1. Rb2KCdF6 [P21/c]: r²SCAN magnetic moment per atom 0.10 μB per atom